According to HSE06+SOC, holes in Y2ZnS4 (Fd-3m) has a Seebeck coefficient at 900 K and a carrier concentration of 1e+18 cm⁻³ of 724 uV/K, a Seebeck coefficient at 900 K and a carrier concentration of 1e+19 cm⁻³ of 526 uV/K, a Seebeck coefficient at 900 K and a carrier concentration of 1e+20 cm⁻³ of 331 uV/K and a Seebeck coefficient at 900 K and a carrier concentration of 1e+21 cm⁻³ of 152 uV/K.

At the HSE06+SOC level, electrons in skippenite (Bi2TeSe2) (#166) shows a Seebeck coefficient at 900 K and a carrier concentration of 1e+19 cm⁻³ of -114 uV/K and a Seebeck coefficient at 900 K and a carrier concentration of 1e+20 cm⁻³ of -112 uV/K.

At the r²SCAN+SOC level, holes in CaC4O4 (I41/amd) shows a Seebeck coefficient at 900 K and a carrier concentration of 1e+18 cm⁻³ of 844 uV/K, a Seebeck coefficient at 900 K and a carrier concentration of 1e+19 cm⁻³ of 645 uV/K, a Seebeck coefficient at 900 K and a carrier concentration of 1e+20 cm⁻³ of 447 uV/K and a Seebeck coefficient at 900 K and a carrier concentration of 1e+21 cm⁻³ of 247 uV/K.

According to r²SCAN+SOC, holes in α-SmB3O6 has a Seebeck coefficient at 900 K and a carrier concentration of 1e+18 cm⁻³ of 793 uV/K, a Seebeck coefficient at 900 K and a carrier concentration of 1e+19 cm⁻³ of 594 uV/K, a Seebeck coefficient at 900 K and a carrier concentration of 1e+20 cm⁻³ of 396 uV/K and a Seebeck coefficient at 900 K and a carrier concentration of 1e+21 cm⁻³ of 203 uV/K.

At the r²SCAN+SOC level, holes in monoclinic Ca3AlN3 (#14) (remark: The holes are so heavy that they may hop rather than move in bands, which the calculation assumes) shows a Seebeck coefficient at 900 K and a carrier concentration of 1e+18 cm⁻³ of 843 uV/K, a Seebeck coefficient at 900 K and a carrier concentration of 1e+19 cm⁻³ of 645 uV/K, a Seebeck coefficient at 900 K and a carrier concentration of 1e+20 cm⁻³ of 446 uV/K and a Seebeck coefficient at 900 K and a carrier concentration of 1e+21 cm⁻³ of 249 uV/K.

According to HSE06+SOC, holes in cubic Cd3ZnSe4 (#215) has a Seebeck coefficient at 900 K and a carrier concentration of 1e+18 cm⁻³ of 678 uV/K, a Seebeck coefficient at 900 K and a carrier concentration of 1e+19 cm⁻³ of 480 uV/K, a Seebeck coefficient at 900 K and a carrier concentration of 1e+20 cm⁻³ of 288 uV/K and a Seebeck coefficient at 900 K and a carrier concentration of 1e+21 cm⁻³ of 132 uV/K.

According to r²SCAN+SOC, holes in orthorhombic Sr2OI2 (#72) has a Seebeck coefficient at 900 K and a carrier concentration of 1e+18 cm⁻³ of 749 uV/K, a Seebeck coefficient at 900 K and a carrier concentration of 1e+19 cm⁻³ of 551 uV/K, a Seebeck coefficient at 900 K and a carrier concentration of 1e+20 cm⁻³ of 354 uV/K and a Seebeck coefficient at 900 K and a carrier concentration of 1e+21 cm⁻³ of 169 uV/K.

According to r²SCAN+SOC, holes in orthorhombic Cd2ZnO3 (#44) (remark: The undoped crystal's own electrons and holes change the coefficient by 10 μV/K or more up to 10¹⁸ per cm³ at 300 K, up to 10²⁰ at 600 K and up to 10²⁰ at 900 K, and the second set's often at heavier doping and lower temperature too. Those values, of which some even have their sign reversed, hang on the gap, and on giving electrons and holes the same relaxation time. r2SCAN usually makes a gap too narrow. HSE06 gives these bands a gap of 1.25 eV) has a Seebeck coefficient at 900 K and a carrier concentration of 1e+18 cm⁻³ of -104 uV/K, a Seebeck coefficient at 900 K and a carrier concentration of 1e+19 cm⁻³ of -69 uV/K, a Seebeck coefficient at 900 K and a carrier concentration of 1e+20 cm⁻³ of 284 uV/K and a Seebeck coefficient at 900 K and a carrier concentration of 1e+21 cm⁻³ of 226 uV/K.

According to r²SCAN+SOC, holes in tetragonal AgInS2 (remark: The undoped crystal's own electrons and holes change the coefficient by 10 μV/K or more up to 10¹⁸ per cm³ at 900 K, and the second set's often at heavier doping and lower temperature too. Those values hang on the gap, and on giving electrons and holes the same relaxation time. r2SCAN usually makes a gap too narrow. HSE06 gives these bands a gap of 1.48 eV) has a Seebeck coefficient at 900 K and a carrier concentration of 1e+18 cm⁻³ of 294 uV/K, a Seebeck coefficient at 900 K and a carrier concentration of 1e+19 cm⁻³ of 528 uV/K, a Seebeck coefficient at 900 K and a carrier concentration of 1e+20 cm⁻³ of 341 uV/K and a Seebeck coefficient at 900 K and a carrier concentration of 1e+21 cm⁻³ of 170 uV/K.

According to HSE06+SOC, electrons in monoclinic YBiO4 (#13) has a Seebeck coefficient at 900 K and a carrier concentration of 1e+18 cm⁻³ of -531 uV/K, a Seebeck coefficient at 900 K and a carrier concentration of 1e+19 cm⁻³ of -335 uV/K and a Seebeck coefficient at 900 K and a carrier concentration of 1e+20 cm⁻³ of -155 uV/K.

At the r²SCAN+SOC level, holes in monoclinic Pb2(C2O4)Cl2 (#12) shows a Seebeck coefficient at 900 K and a carrier concentration of 1e+18 cm⁻³ of 825 uV/K, a Seebeck coefficient at 900 K and a carrier concentration of 1e+19 cm⁻³ of 627 uV/K, a Seebeck coefficient at 900 K and a carrier concentration of 1e+20 cm⁻³ of 428 uV/K and a Seebeck coefficient at 900 K and a carrier concentration of 1e+21 cm⁻³ of 230 uV/K.

At the r²SCAN+SOC level, holes in orthorhombic HgZnSe2 (#31) (remark: The undoped crystal's own electrons and holes change the coefficient by 10 μV/K or more up to 10¹⁸ per cm³ at 600 K and up to 10¹⁹ at 900 K, and the second set's often at heavier doping and lower temperature too. Those values, of which some even have their sign reversed, hang on the gap, and on giving electrons and holes the same relaxation time. r2SCAN usually makes a gap too narrow. HSE06 gives these bands a gap of 0.81 eV) shows a Seebeck coefficient at 900 K and a carrier concentration of 1e+18 cm⁻³ of -129 uV/K, a Seebeck coefficient at 900 K and a carrier concentration of 1e+19 cm⁻³ of 226 uV/K, a Seebeck coefficient at 900 K and a carrier concentration of 1e+20 cm⁻³ of 223 uV/K and a Seebeck coefficient at 900 K and a carrier concentration of 1e+21 cm⁻³ of 99 uV/K.